Calculated properties

| formula | space group | case | experimental value | method | remark | result |
|---|---|---|---|---|---|---|
| alpha-quartz-type gallium orthoarsenate | P3121 | - | - | r2SCAN meta-GGA | - | Ga phonon band center 246 cm^-1; As phonon band center 334 cm^-1; O phonon band center 485 cm^-1 |
| C8H2Cl4O4 | C2/m | - | - | rVV10 | - | effective mass of electrons 2.12 m0 |
| C4H14Br4N2Pb | P-1 | (001) face, a half-occupied layer of Pb termination above 2 Br, from the bulk band edges | - | r²SCAN+rVV10 | - | surface electron affinity χ 2.50 eV |
| τ-manganese aluminum | P4/mmm | - | - | r2SCAN meta-GGA | - | scattering efficiency of the strongest Raman line 0 ×10⁻⁹ per cm per sr; total Raman scattering efficiency S 0 ×10⁻⁹ per cm per sr |
| BaBiSeS | R3m | - | - | r2SCAN meta-GGA | - | mean atomic volume 30.4 Å³ per atom |
| NbTi3O8 | Pmm2 | Cl substituting for O (site 2 of 6), 1 in 16 | - | r2SCAN meta-GGA | - | lattice parameter a 3.894 angstrom; b-axis length 6.139 angstrom; c-axis lattice parameter 8.541 angstrom; mean distance between the dopant and its 2 nearest neighbours 2.441 angstrom; volume change per atom -2.407 % |
| SmMn4Al8 | I4/mmm | - | - | r2SCAN meta-GGA | - | heat of formation -0.36 eV per atom |
| Fe13Ti7O30 | P1 | - | - | r²SCAN+U | - | effective density of states in the valence band at 300 K 1.1e+21 cm^-3; separation of the two highest valence bands in the VBM spin channel 0.03 eV; splitting between the highest spin-up and highest spin-down valence states 0.02 eV |
| yttrium oxytelluride | I4/mmm | H_i center | - | HSE06 hybrid DFT | - | charge-state transition level (+1/−1) referenced to the VBM 0.53 eV; charge-state transition level (+1/−1) under the CBM 1.12 eV |
| Sr2YbTaO6 | P21/c | (010) face, O termination above O and SrO | - | r2SCAN meta-GGA | - | change in distance of the outermost O atoms from the slab midplane on relaxation -0.36 angstrom |
| ZnC4O4·2H2O | C2/c | neutral H vacancy, site 8f at 0.03 0.19 0.94, H-rich | - | r2SCAN meta-GGA | - | formation energy before relaxation 3.29 eV; variation of the total magnetic moment 1 μ_B |
| Sc4Hf4Zr | C2/m | - | - | r2SCAN meta-GGA | - | interband part of Im ε(ω) at a photon energy of 3 eV 13; interband part of Im ε(ω) at a photon energy of 5 eV 7.0 |
| Zr2N2Se | P63/mmc | v_N center | - | r²SCAN with HSE06 band edges | further charges may be stable | number of unpaired electrons (q = +3) 0.00; number of unpaired electrons (q = +2) 1; number of unpaired electrons (q = +1) 0.00 |
| neodymium orthoferrite perovskite | - | - | optical gap 2.06 eV (orthorhombic) | HSE06 hybrid DFT | 4f levels left out | computed energy gap 3.64 eV |
| AgInTe2 | R3m | - | AgInTe2 (chalcopyrite, I-42d): bulk modulus 29.6 GPa | DFT (PBEsol) | - | bulk elastic modulus 43 GPa |
| MgHgSn2P4 | I-4 | - | - | HSEsol | - | magnetic moment per atom 0.00 μB/atom |
| K4InBr5 | I4/m | - | - | PET-MAD-S 1.6+D3(BJ) (machine-learned potential) | - | heat of formation -1.89 eV per atom |
| Ca3FeRhO6 | R-3c | - | - | HSE06 hybrid DFT | - | computed energy gap 2.81 eV |
| Cs2UI4Br2 | P-1 | - | - | HSE06 hybrid DFT | - | maximum absolute site-projected moment within U spheres 1.94 μ_B |
| tellurium | C2/m | - | - | r²SCAN+rVV10 | - | interband part of Im ε(ω) at a photon energy of 0.5 eV 315; interband part of Im ε(ω) at a photon energy of 0.75 eV 217; interband part of Im ε(ω) at a photon energy of 1 eV 127; interband part of Im ε(ω) at a photon energy of 1.25 eV 59; interband part of Im ε(ω) at a photon energy of 1.5 eV 28; interband part of Im ε(ω) at a photon energy of 2 eV 9.0 |
| Cu3SF | P-1 | - | - | r²SCAN+rVV10 | - | computed energy gap 0.00 eV |
| Na2SiAs2 | Ibam | - | - | r2SCAN meta-GGA | - | elastic stiffness C11 38.3 GPa; elastic stiffness C12 34.5 GPa; elastic stiffness C13 13.4 GPa; elastic stiffness C22 50.8 GPa; elastic stiffness C23 8.9 GPa; elastic stiffness C33 69.1 GPa |
| Na3MnH6 | R-3 | -1.2% (11-20) biaxial strain | - | r2SCAN meta-GGA | without LO-TO splitting | highest Γ-point phonon frequency 1800 cm^-1 |
| MnGeO4 | I41md | - | - | r²SCAN+U | - | Curie–Weiss θ -67 K |